r²SCAN+rVV10 gives OsCl$_3$F [Pmma] an energy above the convex hull of 8 meV atom⁻¹, an energy of cohesion of 3.67 eV atom⁻¹, a D$_{calc}$ of 5.12 g/cm^3 and a spin-orbit-corrected formation energy per atom of -0.984 eV atom⁻¹.